First-principles data

PET-OMat-S (machine-learned potential) gives Pb4CdTe5 (#71) a bulk modulus of 39 GPa. r2SCAN predicts that AgF2 (#64) has a magnetic moment of 0.00 Bohr magnetons per atom.